## Ca2SbCl [I41/amd]
HSEsol results
cell volume: 462.1 Å³
number of atoms in the cell: 16
volume per atom: 28.88 Å³

## LaPd4Al3 [R-3m]
HSE06 hybrid DFT results
conventional cell volume (hexagonal axes): 425.1 Å³
number of atoms in the cell: 24